Computed values

Calculations on the (0001) surface plane of Rh₃Si₂ (P3̄m1, no. 164) (10.1 Å thick) with optB88-vdW yield a workfunction of 4.85 eV.

With DFT (PBE), we obtain for antimony-site titanium (Ti_Sb) (site 2 of 3) in a sheet of BiSb₃Se₂Te₄ (site fraction 1/6) (remark: doubtful) a workfunction of 4.29 eV.